KCd2MnBr8 in P-1, No. 2; r²SCAN+U+rVV10; calculated least direct gap 0.34 eV
Sr2Mg3Au2 in C2/m, No. 12; DFT (r2SCAN); unscreened plasma energy of free electrons 4.27 eV; least unscreened plasma energy over polarisations 3.41 eV; lowest plasmon 8.60 eV; plasmonic quality −ε1/ε2 at 633 nm 0.79; sunlight absorbed by an opaque piece 29 %; daylight through a 10 nm film 34 %